Computed values

Compound & Space group & Theory & Bulk modulus [GPa] \\
\hline
V5Pd7 & C2/m & PET-OMat-S (machine-learned potential) & 173 \\
Sc2MgSb2Te & Immm & r2SCAN & 60 \\